{"formula": "Ge3Se2S", "sg": "Amm2", "xc": "rev-vdW-DF2", "density of electronic states g(E) within roughly 0.2 eV on either side of the Fermi level [states/eV per atom]": 0.074}
{"formula": "Ra2CaNpO6", "sg": "C2/m", "xc": "r²SCAN+U", "shortest Np–O bond length [angstrom]": 2.07, "shortest Ca–O bond length [angstrom]": 2.32, "shortest Ra–O bond length [angstrom]": 2.88}